Simulation summary

[r2SCAN] triclinic K2OSe5Sn2 (P1): unit-cell volume = 305.8 Å³, number of formula units Z = 1
[PBEsol] orthorhombic Al5Cu2Ni2Ru (Amm2): cell volume = 249.1 Å³, number of formula units Z = 2
[HSE12] monoclinic Ba3Sb4Zn2 (C2/m): unit-cell volume = 603.8 Å³, number of atoms in the cell = 18, volume per atom = 33.54 Å³
[PBEsol] tetragonal Ge2LaNi2 (I4/mmm): conventional cell volume = 168.8 Å³, number of atoms in the cell = 10
[PET-OMat-S (machine-learned potential)] hexagonal MoN2Ta (P-6m2): cell volume V = 42.24 Å³, number of formula units Z = 1
[r2SCAN] TiAgSn (P63/mmc): volume of the conventional unit cell = 114.2 Å³, number of atoms in the cell = 6
[EAM (force field)] rhombohedral Mo4Ta3 (R-3m): unit cell volume (hexagonal axes) = 347.7 Å³, number of formula units Z = 3
[r2SCAN+rVV10] trigonal BaKPtSr (P3m1): cell volume V = 194.1 Å³, number of formula units Z = 1
[r2SCAN] CGaNb2 MAX phase: cell volume V = 115.6 Å³, number of atoms in the cell = 8, volume per atom = 14.45 Å³
[rev-vdW-DF2] monoclinic I4LiMn (P2/m): unit cell volume (Z = 1) = 187.7 Å³, volume per atom = 31.29 Å³
[r2SCAN+rVV10] tetragonal Ge2La2Mg (P4/mbm): unit cell volume = 258.5 Å³, number of atoms in the cell = 10
[r2SCAN] tetragonal La2Pd3ScSn4 (P-4m2): conventional cell volume (10 atoms) = 237.3 Å³, volume per atom = 23.73 Å³